DFT results

Pb5SSe4 [No. 160]; DFT-r2SCAN; unit cell volume (hexagonal axes): 1120 Å³; number of formula units Z: 3
Tl3Ca7N2 [No. 65]; DFT-r2SCAN; unit cell volume (24 atoms): 587.8 Å³; volume per atom: 24.49 Å³
Hf5Ga3 [P4/mmm]; DFT-r2SCAN; unit cell volume (Z = 1): 153.7 Å³
CuMg2InSe4 [I-42m]; r2SCAN+rVV10; volume of the unit cell: 401.9 Å³; number of formula units Z: 2; volume per atom: 25.12 Å³
indium antimonide; DFT-HSE06; unit-cell volume (8 atoms): 280.6 Å³
cubic cadmium fluoride; DFT (LDA); unit cell volume: 149.6 Å³; number of formula units Z: 4
C6H2F4 [P21/c]; r2SCAN+D4; unit cell volume: 539.0 Å³; number of formula units Z: 4
TcW7TaLu15O48 [No. 1]; DFT-r2SCAN; volume of the conventional unit cell (72 atoms): 856.8 Å³
magnesium sulfide [No. 216]; DFT-PBEsol; volume of the conventional unit cell: 180.5 Å³; number of atoms in the cell: 8
Nb4Pt [Fmmm]; r2SCAN+D3(BJ); unit cell volume (20 atoms): 341.7 Å³
Sr4Ag [I4/m]; DFT-PBEsol; unit-cell volume (10 atoms): 419.7 Å³
AgCuAl [C2/m]; DFT-r2SCAN; unit-cell volume (12 atoms): 174.7 Å³; volume per atom: 14.56 Å³
PdTiGe [No. 62]; SevenNet-0 (machine-learned potential); cell volume V: 190.0 Å³; number of atoms in the cell: 12
germanium diselenide [No. 154]; PBE+D3(BJ); volume of the unit cell: 235.0 Å³; number of formula units Z: 3; volume per atom: 26.11 Å³
yttrium fluoroselenide [No. 186]; SCAN+rVV10; cell volume: 124.1 Å³; number of formula units Z: 2
AuIrCa [No. 74]; DFT-HSE06; unit cell volume: 232.3 Å³; number of atoms in the cell: 12
AgPd3Sc4 [No. 123]; DFT-r2SCAN; conventional cell volume: 147.0 Å³; number of atoms in the cell: 8; volume per atom: 18.37 Å³
RhKTe [No. 129]; r2SCAN+rVV10; volume of the conventional unit cell: 157.9 Å³; number of formula units Z: 2; volume per atom: 26.31 Å³
sodium tin trichloride [No. 6]; DFT (LDA); volume of the unit cell: 150.4 Å³; number of atoms in the cell: 5
Fe2PtCo [I4/mmm]; DFT-PBEsol; cell volume (Z = 2): 97.06 Å³; volume per atom: 12.13 Å³
VTe2 [R3m]; optPBE-vdW; cell volume (hexagonal axes, Z = 3): 243.2 Å³
α-nitrogen (N); r2SCAN+D4; unit cell volume (8 atoms): 175.2 Å³
VAl3Fe6Si2 [No. 65]; DFT-PBEsol; unit cell volume (24 atoms): 262.2 Å³
TaRuBa2O6 [No. 225]; PET-OMat-S (machine-learned potential); volume of the conventional unit cell (40 atoms): 546.8 Å³